First-principles data

At the r2SCAN level, CaTl3 [Pm-3m] shows a conventional cell volume of 112.3 Å³ and a number of formula units Z of 1.